Computed values

formula  symmetry  theory  remark  result
CaSr₂RhO₅  Immm  r²SCAN  -  unit-cell volume 256.7 Å³; number of formula units Z 2; volume per atom 14.26 Å³
RhPt₃  Pm3̄m  PET-OMat-S (machine-learned potential)  -  volume of the conventional unit cell 60.85 Å³; number of formula units Z 1
Ti8Cu3Te  C2/m  HSE06+D3  -  cell volume (24 atoms) 362.2 Å³
chrysoberyl (beryllium aluminate)  -  PBE  -  unit cell volume (28 atoms) 234.4 Å³; volume per atom 8.370 Å³
Na₃NbS₄  P4̄3m  r²SCAN  -  unit cell volume 327.6 Å³; number of atoms in the cell 8
BaPb3  R-3m  PBE  -  volume of the conventional unit cell (hexagonal axes) 1254 Å³; number of atoms in the cell 36
AlSi₈As  R3m  r2SCAN+rVV10  -  unit cell volume (hexagonal axes, Z = 3) 619.5 Å³
hexagonal close-packed ruthenium  -  r2SCAN+rVV10  -  volume of the unit cell (2 atoms) 26.83 Å³; volume per atom 13.42 Å³
rock-salt thorium monosulfide  -  rVV10  -  volume of the unit cell (8 atoms) 192.3 Å³
Ga₅N₂P₂As  Imm2  MACE-MPA-0 (machine-learned potential)  -  volume of the unit cell 346.3 Å³; number of formula units Z 2
wurtzite cadmium selenide  -  PET-OMat-S (machine-learned potential)  -  unit cell volume (Z = 2) 119.6 Å³
LiY3Te4  I4/mmm  r2SCAN+rVV10  -  unit cell volume 456.3 Å³; number of formula units Z 2; volume per atom 28.52 Å³
FeCo4Al3  P4/mmm  MACE-MPA-0 (machine-learned potential)  -  unit cell volume 93.18 Å³; number of atoms in the cell 8
FrCsRhF₅  Pmmm  r²SCAN  -  unit cell volume 180.1 Å³; number of atoms in the cell 8; volume per atom 22.51 Å³
CoIrSi₄  R3̄m  PET-OMat-S (machine-learned potential)  -  cell volume (hexagonal axes) 256.6 Å³; number of formula units Z 3
TaWCN  P3m1  PET-MAD-S 1.6 (machine-learned potential)  doubtful: it relaxed to a cell whose proportions differ from the given one's by over 8%  unit cell volume 86.57 Å³; number of atoms in the cell 8